Crystal & Space group & Case & Method & Cubic-to-harmonic force ratio in percent at classical thermal displacements & Percentage contribution of four-phonon processes to the scattering of heat-carrying phonons & Percentage of lattice thermal conductivity from wave-like tunnelling \\
\hline
CuIn2PSe2 & I-4m2 & at 300 K & r2SCAN+rVV10 & 21 & 24 & 1 \\